First-principles data

LDA predicts that Mg2Zn2Se3Te on In2PAs at −0.3% strain, cation first, with As–Be pairs (remark: positive if it keeps its carrier in the second material) has a CBM offset of 0.367 eV.